Computed values

Ag₂GaO₄ (I4₁/a) | DFT-PBEsol | unit cell volume (28 atoms) 315.8 Å³
CdZnSe₂ (R3m) | DFT-PBEsol | unit cell volume (hexagonal axes, 12 atoms) 302.7 Å³
BaPb₂Br₃I₃ (P-6) | DFT-r2SCAN | unit cell volume 308.6 Å³ | number of atoms in the cell 9
RuRh (P4/mmm) | PET-OMAD-S (machine-learned potential) | unit cell volume 26.80 Å³ | number of formula units Z 1 | volume per atom 13.40 Å³
TeSe (P4/mmm) | DFT-r2SCAN | unit cell volume (Z = 1) 56.03 Å³
LuCuBi2 (P4/nmm) | SG4 | unit cell volume (Z = 2) 184.8 Å³ | volume per atom 23.10 Å³
Ni₅Si₂ (Cccm) | DFT-r2SCAN | unit cell volume (Z = 4) 303.2 Å³
trigonal Ge₄Sb₂Te₇ | r²SCAN+rVV10 | unit cell volume (hexagonal axes, 39 atoms) 1121 Å³ | volume per atom 28.74 Å³
InGaAlN₃ (P3m1) | DFT-r2SCAN | unit cell volume (Z = 1) 74.53 Å³
WMoNiP₃ (C2/m) | DFT-r2SCAN | unit cell volume 336.2 Å³ | number of atoms in the cell 24
PNTe (Cmcm) | r²SCAN+rVV10 | unit cell volume (12 atoms) 293.5 Å³
MoCoSi (P4/nmm) | PET-OMat-S (machine-learned potential) | unit cell volume (Z = 2) 76.52 Å³